r²SCAN+rVV10 run on Sr₄GaP₄ (#137) finished: modulus of elasticity in shear = 26.8 GPa, modulus of elasticity = 68.6 GPa, Poisson's ratio = 0.28, theoretical density = 3.72 g/cm3, bulk modulus = 51.6 GPa, universal anisotropy index A^U = 0.35
r²SCAN+U run on MgFeAlO₄ (#91) finished: modulus of elasticity in shear = 96.9 GPa, modulus of elasticity = 250 GPa, Poisson's ratio = 0.29, theoretical density = 4.10 g/cm3, bulk modulus = 197 GPa, universal anisotropy index A^U = 0.43
r²SCAN+U run on Mg₄Mo₂O₉ (#15) finished: modulus of elasticity in shear = 72 GPa, modulus of elasticity = 188 GPa
r²SCAN run on CdAsP (#33) finished: modulus of elasticity in shear = 26 GPa, modulus of elasticity = 68 GPa
r²SCAN run on Sr₂Pd₄CuSi₃ (#115) finished: modulus of elasticity in shear = 31.1 GPa, modulus of elasticity = 84.8 GPa, Poisson's ratio = 0.37, theoretical density = 6.72 g/cm3, bulk modulus = 105 GPa, universal anisotropy index A^U = 0.58
r²SCAN run on MgAl4Ti5N10 (P3m1) finished: modulus of elasticity in shear = 146 GPa, modulus of elasticity = 362 GPa
r²SCAN run on LaCuSbO (#129) finished: modulus of elasticity in shear = 26 GPa, modulus of elasticity = 69 GPa
r²SCAN run on Ca₂Ir₂Ge₂B (#12) finished: modulus of elasticity in shear = 49.3 GPa, modulus of elasticity = 125 GPa, Poisson's ratio = 0.27, theoretical density = 7.92 g/cm3, bulk modulus = 88.1 GPa, universal anisotropy index A^U = 0.70
r²SCAN run on Y3IrAg2 (P-3m1) finished: modulus of elasticity in shear = 33.0 GPa, modulus of elasticity = 88.5 GPa, Poisson's ratio = 0.34, theoretical density = 8.39 g/cm3, bulk modulus = 92.1 GPa, universal anisotropy index A^U = 0.05
r²SCAN run on Ca3Mg5 (Cmmm) finished: modulus of elasticity in shear = 15.5 GPa, modulus of elasticity = 39.4 GPa, Poisson's ratio = 0.27, theoretical density = 1.73 g/cm3, bulk modulus = 28.3 GPa, universal anisotropy index A^U = 4.4
r²SCAN run on Tm₂CdGe₂ (#127) finished: modulus of elasticity in shear = 54.7 GPa, modulus of elasticity = 135 GPa, Poisson's ratio = 0.24, theoretical density = 9.27 g/cm3, bulk modulus = 85.1 GPa, universal anisotropy index A^U = 0.60
r²SCAN run on VPt₂Al₄ (#166) finished: modulus of elasticity in shear = 86.4 GPa, modulus of elasticity = 219 GPa, Poisson's ratio = 0.27, theoretical density = 8.43 g/cm3, bulk modulus = 159 GPa, universal anisotropy index A^U = 0.27
r²SCAN run on Ca2ZrTiGe2O10 (P-1) finished: modulus of elasticity in shear = 63 GPa, modulus of elasticity = 161 GPa
r²SCAN run on YMg₈Zn₄ (#139) finished: modulus of elasticity in shear = 41.4 GPa, modulus of elasticity = 98.7 GPa, Poisson's ratio = 0.19, theoretical density = 3.53 g/cm3, bulk modulus = 53.7 GPa, universal anisotropy index A^U = 0.07
r²SCAN+rVV10 run on barium hexafluoroarsenate (#1) finished: modulus of elasticity in shear = 7.5 GPa, modulus of elasticity = 20.0 GPa, Poisson's ratio = 0.33, theoretical density = 4.05 g/cm3, bulk modulus = 19.1 GPa, universal anisotropy index A^U = 2.5
r²SCAN+rVV10 run on C₁₃H₁₀N₄S (#15) finished: modulus of elasticity in shear = 5.9 GPa, modulus of elasticity = 15.3 GPa, Poisson's ratio = 0.29, theoretical density = 1.45 g/cm3, bulk modulus = 10.9 GPa, universal anisotropy index A^U = 1.7
r²SCAN+rVV10 run on Rb₂PuCl₅ (#62) finished: modulus of elasticity in shear = 12.0 GPa, modulus of elasticity = 30.5 GPa, Poisson's ratio = 0.27, theoretical density = 4.25 g/cm3, bulk modulus = 21.5 GPa, universal anisotropy index A^U = 0.63
r²SCAN run on GeTe₂O₆ (#15) finished: modulus of elasticity in shear = 10.2 GPa, modulus of elasticity = 24.4 GPa, Poisson's ratio = 0.19, theoretical density = 3.70 g/cm3, bulk modulus = 4.9 GPa, universal anisotropy index A^U = 15
r²SCAN+rVV10 run on Ag₂SnTeSe₂ (#36) finished: modulus of elasticity in shear = 11 GPa, modulus of elasticity = 30 GPa
r²SCAN run on Au4InSb (Cm) finished: modulus of elasticity in shear = 7.1 GPa, modulus of elasticity = 20.7 GPa, Poisson's ratio = 0.46, theoretical density = 12.8 g/cm3, bulk modulus = 78.4 GPa, universal anisotropy index A^U = 6.4
r²SCAN run on Ca₂Zn₂Al₃ (#12) finished: modulus of elasticity in shear = 38.4 GPa, modulus of elasticity = 93.7 GPa, Poisson's ratio = 0.22, theoretical density = 3.36 g/cm3, bulk modulus = 55.4 GPa, universal anisotropy index A^U = 0.16
r²SCAN run on Ba4NiPt3Si4 (R3) finished: modulus of elasticity in shear = 32 GPa, modulus of elasticity = 83 GPa
r²SCAN+rVV10 run on Y₆Te₂Se (#12) finished: modulus of elasticity in shear = 35.1 GPa, modulus of elasticity = 88.7 GPa, Poisson's ratio = 0.26, theoretical density = 5.73 g/cm3, bulk modulus = 60.9 GPa, universal anisotropy index A^U = 1.1
r²SCAN+rVV10 run on MgNiGe (#62) finished: modulus of elasticity in shear = 47 GPa, modulus of elasticity = 123 GPa
r²SCAN+rVV10 run on CaAl2Si2-type BaCd2As2 (P-3m1) finished: modulus of elasticity in shear = 30 GPa, modulus of elasticity = 76 GPa
r²SCAN run on ScNiPt₂ (#123) finished: modulus of elasticity in shear = 98 GPa, modulus of elasticity = 252 GPa
r²SCAN run on Ta₆WRh (#200) finished: modulus of elasticity in shear = 93.2 GPa, modulus of elasticity = 247 GPa, Poisson's ratio = 0.32, theoretical density = 16.4 g/cm3, bulk modulus = 233 GPa, universal anisotropy index A^U = 0.36
r²SCAN run on CeFe₄Al₈ (#139) finished: modulus of elasticity in shear = 82 GPa
r²SCAN run on CaPdSi₂ (#63) finished: modulus of elasticity in shear = 41.3 GPa, modulus of elasticity = 108 GPa, Poisson's ratio = 0.31, theoretical density = 4.54 g/cm3, bulk modulus = 93.3 GPa, universal anisotropy index A^U = 0.42
r²SCAN run on Ru₂Al₃ (#139) finished: modulus of elasticity in shear = 121 GPa, modulus of elasticity = 300 GPa, Poisson's ratio = 0.24, theoretical density = 6.95 g/cm3, bulk modulus = 195 GPa, universal anisotropy index A^U = 0.06
r²SCAN run on SrMg₉Ag₂ (#141) finished: modulus of elasticity in shear = 23 GPa, modulus of elasticity = 58 GPa
r²SCAN run on Ca₂Hf₃O₈ (#12) finished: modulus of elasticity in shear = 54.8 GPa, modulus of elasticity = 144 GPa, Poisson's ratio = 0.31, theoretical density = 6.75 g/cm3, bulk modulus = 122 GPa, universal anisotropy index A^U = 0.88